Calculated properties

Within r²SCAN, GaInAs2 (R-3m) is found to have a unit cell volume (hexagonal axes) of 250.8 Å³ and a number of formula units Z of 3.
Within r²SCAN, VPdNi2Ge2 (P4mm) is found to have a cell volume V (Z = 1) of 79.80 Å³.
CsLiO (P4/nmm) was studied in GGA-PBEsol, where its cell volume V equals 107.6 Å³ and its number of atoms in the cell equals 6.
Within PBE+U, K2NiVF8 (P2/c) is found to have a cell volume (Z = 2) of 362.4 Å³ and a volume per atom of 15.10 Å³.